Calculated properties

Formula  Symmetry  Theory  CIE L*  CIELAB a*  Yellowness (b*)  C* (CIELAB color)
trigonal intermetallic YScCu2Sn2  P3m1, #156  DFT-r2SCAN  78  0.00  7  7
tetragonal intermetallic RhCu2Au  P4/mmm, #123  DFT-r2SCAN  84  -1  2  3
Pt2AuIn  Pmmm  DFT-r2SCAN  79  1  1  2
orthorhombic intermetallic SrLaMg6  Amm2, #38  DFT-r2SCAN  85  -1  10  10
Ti2Pd4Au3  C2/m  DFT-r2SCAN  79  0.00  -2  2
Sc3PdGa5  P-62m  DFT-r2SCAN  79  2  2  2
Zn11InGa  C2/m  DFT-r2SCAN  94  0.00  0.00  1
Ru2TeSe3  Pm  r2SCAN+rVV10  73  1  0.00  1
AsTeSe3  P21/m  r2SCAN+rVV10  78  1  0.00  1
Pt2Al  Pnma  DFT-r2SCAN  80  0.00  4  4
MgRh2Bi4  R-3m  r2SCAN+rVV10  80  3  4  5
tetragonal intermetallic Sc2PtGa8  P4/mmm, #123  DFT-r2SCAN  83  0.00  0.00  0.00
tetragonal intermetallic Sc4NiAu3  P4/mmm, #123  DFT-r2SCAN  64  8  4  9
rhombohedral intermetallic Zn2Ga5  R-3m, #166  DFT-r2SCAN  94  0.00  2  2
Y3Mg3Rh2Au  P-62m  DFT-r2SCAN  81  -2  1  2
orthorhombic intermetallic BaAu3Zn2  Cmcm, #63  DFT-r2SCAN  83  -2  7  7
trigonal Bi4AuTe7 (bismuth gold telluride)  P-3m1, #164  r2SCAN+rVV10  85  0.00  -4  4
tetragonal intermetallic YZr2Cu  P4mm, #99  DFT-r2SCAN  79  8  1  8
orthorhombic TaRuSi (tantalum ruthenium silicide)  Ima2, #46  DFT-r2SCAN  79  -3  3  4
Ta3Nb3Rh2  R32  DFT-r2SCAN  85  -2  -1  2
tetragonal intermetallic TiAl3  I4/mmm, #139  DFT-r2SCAN  79  -2  0.00  2
orthorhombic LuNiH4 (lutetium nickel hydride)  Cmcm, #63  DFT-r2SCAN  59  0.00  -3  3
tetragonal intermetallic BaSrCa2Pt  P4/mmm, #123  DFT-r2SCAN  74  8  1  8
orthorhombic intermetallic ZrAu2Zn  Pmmn, #59  DFT-r2SCAN  75  2  5  5
tetragonal La2TaPt4Ge3 (lanthanum tantalum platinum germanide)  P-4m2, #115  DFT-r2SCAN  73  3  -3  4
orthorhombic ZrNiSi2 (zirconium nickel silicide)  Cmcm, #63  DFT-r2SCAN  78  2  2  2
orthorhombic intermetallic Ta2NiPd6  Fmmm, #69  DFT-r2SCAN  80  0.00  1  1
tetragonal Cu2GeF6  P4_2/mnm, #136  DFT-r2SCAN  33  0.00  2  2
tetragonal intermetallic La2ZnBi4  P-4m2, #115  r2SCAN+rVV10  74  0.00  -3  3
orthorhombic ScHfC (scandium hafnium carbide)  Pmmn, #59  DFT-r2SCAN  71  0.00  11  11
Zr2MoIr  Fm-3m  DFT-r2SCAN  77  5  -5  7
cubic intermetallic YMgCuZn  F-43m, #216  DFT-r2SCAN  66  23  -5  23